Calculated properties

BaCrS3 in P6_3/mmc
functional: r2SCAN + spin-orbit coupling
magnetocrystalline anisotropy constant: 0.098 MJ/m³
E_MAE: 0.068 meV per magnetic atom